When MnPt2Ni3 in Pmmm, no. 47 (at 4 GPa) is calculated with PBEsol, the DOS near E_F (about ±0.2 eV) is 1.576 states/eV per atom, the degree of spin polarisation around E_F is 9.14 % and the highest spin moment of any atom is 2.962 Bohr magnetons. We ran r2SCAN on Nb5Mn in Cmmm, no. 65 and found that its DOS near E_F (about ±0.2 eV) is 0.945 states/eV per atom.